Computed values

| Compound | Space group | System | Method | Remark | Result |
|---|---|---|---|---|---|
| tetragonal HfO<sub>2</sub>(100)/trigonal CaSb<sub>2</sub>O<sub>6</sub>(10-12) | - | - | r²SCAN+rVV10 with HSE06 band edges | - | valence offset (film less substrate) 0.631 eV; conduction offset (film less substrate) 2.13 eV |
| RuCu<sub>4</sub>Zn<sub>5</sub> | Pmmm, orthorhombic | 99Ru Mössbauer parameters | r²SCAN | - | isomer shift against Ru metal (Ru) -0.52 mm/s; quadrupole coupling (Ru) -0.15 mm/s; field gradient Vzz (Ru) -1.95 ×10²¹ V/m²; field gradient's asymmetry (Ru) 0.55 |
| AgCrTiS<sub>4</sub> | P2, monoclinic | - | r²SCAN | - | log moment slope with log volume 0.22; hydrostatic bulk modulus 54.1 GPa |
| Ba2Ag2Sn | C2/c | - | r²SCAN | - | formation energy -0.49 eV/atom |
| V<sub>4</sub>InC<sub>2</sub>As | P-6m2, hexagonal | point defect Cr<sub>V</sub> (site 2 of 2), 1 in 16 | r²SCAN | - | lattice constant a 3.050 Å; lattice constant c 12.38 Å; mean distance from the doped site to its 3 nearest neighbours 1.990 Å; change in volume per atom -0.409 % |
| Sr<sub>2</sub>Ag<sub>3</sub>In | Cm, monoclinic | - | r²SCAN | - | width of hyperbolic range 0.00 eV; mean interband ε2 from 800 to 2500 nm 43 |
| Rb<sub>2</sub>NbI<sub>4</sub>Br<sub>2</sub> | C2/m, monoclinic | - | r²SCAN+rVV10 | - | nearest neighbours (Nb–Br) 2.53 Å; nearest neighbours (Nb–I) 2.83 Å; nearest neighbours (Rb–Br) 3.66 Å |
| K<sub>2</sub>SCl<sub>4</sub> | I4/mmm, tetragonal | - | HSE06 | - | theoretical least direct gap 3.51 eV; theoretical band gap with spin-orbit coupling 3.43 eV |
| Sr<sub>2</sub>NiSeO<sub>6</sub> | I4/m, tetragonal | on the lattice of Sr2NiTeO6 | r²SCAN | - | theoretical band gap 1.01 eV |
| Cs<sub>4</sub>Hg<sub>2</sub>PAs | P-6m2, hexagonal | - | r²SCAN+SOC | - | theoretical band gap 0.00 eV |
| NpRu<sub>2</sub>RhB<sub>2</sub> | Cmmm, orthorhombic | - | r²SCAN | - | interband ε2 (0.5 eV) 53; interband ε2 (0.75 eV) 42; interband ε2 (1 eV) 32; interband ε2 (1.25 eV) 30; interband ε2 (1.5 eV) 28; interband ε2 (2 eV) 23 |
| β-lead tellurite | - | - | r²SCAN | - | nearest neighbours (Te–O) 1.87 Å; nearest neighbours (Pb–O) 2.25 Å |
| La<sub>3</sub>AlSn<sub>2</sub> | Pnma, orthorhombic | - | r²SCAN | - | field gradient Vzz (Al) -1.75 ×10²¹ V/m²; field gradient's asymmetry (Al) 0.16; quadrupole coupling size (Al) 6.20 MHz; highest NQR line (Al) 1.85 MHz |
| tetradymite-type Sb2Te2Se | R-3m | interstitial Sb, in the growth that favours it most | r²SCAN+rVV10 with HSE06 band edges | further charges may be stable | formation energy with Fermi level at valence band top (charge +3) 1.00 eV; formation energy with Fermi level at valence band top (charge +2) 1.34 eV; formation energy with Fermi level at valence band top (charge +1) 1.68 eV; formation energy with Fermi level at valence band top (charge 0) 2.03 eV |
| Pd<sub>5</sub>Pt<sub>6</sub>Au | Immm, orthorhombic | - | r²SCAN | - | electrons per atom (filled shells, Pd 4d) 9.2; band centre from the Fermi level (filled shells, Pd 4d) -2.71 eV; electrons per atom (filled shells, Pt 5d) 9.0; band centre from the Fermi level (filled shells, Pt 5d) -3.04 eV; electrons per atom (filled shells, Au 5d) 9.7; band centre from the Fermi level (filled shells, Au 5d) -4.32 eV |
| LaPd<sub>4</sub>Cu<sub>2</sub>Al | R-3m, rhombohedral | - | r²SCAN | - | states at the Fermi level per eV per atom of its element (La 5d) 0.85; states at the Fermi level per eV per atom of its element (La 4f) 0.085; states at the Fermi level per eV per atom of its element (Pd 4d) 0.18; states at the Fermi level per eV per atom of its element (Cu 3d) 0.12; states at the Fermi level per eV per atom of its element (Al 3p) 0.42 |
| Ba<sub>2</sub>SrPt<sub>7</sub>B<sub>2</sub> | R-3m, rhombohedral | - | r²SCAN | - | resistivity times mean free path along worst axis 52.3 ×10⁻¹⁶ Ω m² |
| 3R-CuRhO<sub>2</sub> | - | point defect N<sub>O</sub> | HSE06 | - | transition level above valence band (0/-1) 0.68 eV; transition level below conduction band (0/-1) 1.57 eV |
| Tl2MgSnSe4 | I-42m | - | r²SCAN+rVV10 | - | electron mass (in the ab plane) 0.40 m_e; electron mass (along c) 0.42 m_e |
| Fe<sub>2</sub>Te | P-3m1, trigonal | - | r²SCAN + spin-orbit coupling | - | magnetic anisotropy constant 5.49 MJ/m³; magnetic anisotropy energy 0.98 meV per magnetic atom; magnetic anisotropy field 12 T; magnetic hardness parameter 2.22; bound on the energy product 278 kJ/m³; spin magnetisation 1.18 T |
| FeMo<sub>3</sub>S<sub>4</sub> | P-1, triclinic | (001) face, top layer Fe, then S | r²SCAN | - | moment within spheres of topmost atoms (Fe) 3.15 μB |
| cupric oxide | P4<sub>2</sub>/mmc, tetragonal | - | r²SCAN | - | magnetic moment 0.00 μB/atom |
| Ba<sub>2</sub>Rh<sub>5</sub>As<sub>4</sub> | Fmmm, orthorhombic | - | r²SCAN | - | unscreened plasma energy of free electrons 3.09 eV; least unscreened plasma energy over polarisations 2.34 eV; lowest plasmon 11.96 eV; sunlight absorbed by an opaque piece 49 %; daylight through a 10 nm film 33 %; width of hyperbolic range 0.00 eV |
| SnTa<sub>3</sub>Se<sub>6</sub> | P6<sub>3</sub>/mcm, hexagonal | - | r²SCAN | - | formation energy -0.85 eV/atom |